Calculated properties

crystal  symmetry  case  functional  result
CaNi2P2 (calcium nickel phosphide)  No. 139  -  PBEsol, harmonic  edge ratio ν_high/ν_low of the lowest-frequency vibrational band gap calculated with PBEsol (1 if no gap opens) 1.16; harmonic ZPVE at the GGA-PBEsol level 43.5 meV atom⁻¹; vibrational entropy at 298 K (PBEsol) 127.0 J/(mol K)
Ni4BP  No. 174  -  PBEsol, harmonic  edge ratio ν_high/ν_low of the lowest-frequency vibrational band gap calculated with PBEsol (1 if no gap opens) 1.06; harmonic ZPVE at the GGA-PBEsol level 50.1 meV atom⁻¹; vibrational entropy at 298 K (PBEsol) 142.8 J/(mol K)
HfOs  Pm-3m  -  PBEsol, harmonic  edge ratio ν_high/ν_low of the lowest-frequency vibrational band gap calculated with PBEsol (1 if no gap opens) 1; harmonic ZPVE at the GGA-PBEsol level 27.0 meV atom⁻¹; vibrational entropy at 298 K (PBEsol) 70.4 J/(mol K)
NaSnP (sodium tin phosphide)  No. 160  element: Na  PBEsol, harmonic  edge ratio ν_high/ν_low of the lowest-frequency vibrational band gap calculated with PBEsol (1 if no gap opens) 1.3; harmonic ZPVE at the GGA-PBEsol level 29.9 meV atom⁻¹; vibrational entropy at 298 K (PBEsol) 109.5 J/(mol K); harmonic lattice specific heat at 298 K computed with the PBEsol functional 70.2 J/(mol K); normalized first moment of the Na partial phonon DOS (PBEsol) 126 cm^-1; PBEsol rms displacement of Na along one axis at 298 K 0.167 Å
CsCu3S2 (cesium copper sulfide)  No. 164  element: Cu  PBEsol, harmonic  edge ratio ν_high/ν_low of the lowest-frequency vibrational band gap calculated with PBEsol (1 if no gap opens) 1.53; harmonic ZPVE at the GGA-PBEsol level 31.2 meV atom⁻¹; vibrational entropy at 298 K (PBEsol) 236.4 J/(mol K); harmonic lattice specific heat at 298 K computed with the PBEsol functional 138.0 J/(mol K); normalized first moment of the Cu partial phonon DOS (PBEsol) 141 cm^-1; PBEsol rms displacement of Cu along one axis at 298 K 0.156 Å
RbAc2CuSeS3  No. 63  element: Cu  PBEsol, harmonic  edge ratio ν_high/ν_low of the lowest-frequency vibrational band gap calculated with PBEsol (1 if no gap opens) 1.03; harmonic ZPVE at the GGA-PBEsol level 25.1 meV atom⁻¹; vibrational entropy at 298 K (PBEsol) 329.6 J/(mol K); normalized first moment of the Cu partial phonon DOS (PBEsol) 93 cm^-1; mean force constant of Cu (PBEsol) 43 N/m; PBEsol rms displacement of Cu along one axis at 0 K 0.0626 Å
LiMnCrO4  Imma  -  PBEsol, harmonic  edge ratio ν_high/ν_low of the lowest-frequency vibrational band gap calculated with PBEsol (1 if no gap opens) 1; harmonic ZPVE at the GGA-PBEsol level 77.4 meV atom⁻¹; vibrational entropy at 298 K (PBEsol) 98.0 J/(mol K)
KNa3Cl4 (potassium sodium chloride)  No. 221  -  PBEsol, harmonic  edge ratio ν_high/ν_low of the lowest-frequency vibrational band gap calculated with PBEsol (1 if no gap opens) 1; harmonic ZPVE at the GGA-PBEsol level 23.4 meV atom⁻¹; vibrational entropy at 298 K (PBEsol) 318.4 J/(mol K); harmonic lattice specific heat at 298 K computed with the PBEsol functional 192.8 J/(mol K)
Si3O4NF  No. 8  -  PBEsol, harmonic  edge ratio ν_high/ν_low of the lowest-frequency vibrational band gap calculated with PBEsol (1 if no gap opens) 1.03; harmonic ZPVE at the GGA-PBEsol level 99.9 meV atom⁻¹; vibrational entropy at 298 K (PBEsol) 134.1 J/(mol K)
LuY3O6  R-3  -  PBEsol, harmonic  edge ratio ν_high/ν_low of the lowest-frequency vibrational band gap calculated with PBEsol (1 if no gap opens) 1; harmonic ZPVE at the GGA-PBEsol level 58.3 meV atom⁻¹; vibrational entropy at 298 K (PBEsol) 209 J/(mol K); harmonic lattice specific heat at 298 K computed with the PBEsol functional 202 J/(mol K)
Rb2NiF6 (rubidium nickel fluoride)  No. 225  -  PBEsol, harmonic  edge ratio ν_high/ν_low of the lowest-frequency vibrational band gap calculated with PBEsol (1 if no gap opens) 1.85; harmonic ZPVE at the GGA-PBEsol level 48.2 meV atom⁻¹; vibrational entropy at 298 K (PBEsol) 272.7 J/(mol K); harmonic lattice specific heat at 298 K computed with the PBEsol functional 189.0 J/(mol K); wavenumber of the octahedral tilting phonon calculated with the PBEsol functional (negative when imaginary) 81 cm^-1
BaBe2N2  I4/mcm  -  PBEsol, harmonic  edge ratio ν_high/ν_low of the lowest-frequency vibrational band gap calculated with PBEsol (1 if no gap opens) 1.03; harmonic ZPVE at the GGA-PBEsol level 88.7 meV atom⁻¹; vibrational entropy at 298 K (PBEsol) 86.0 J/(mol K)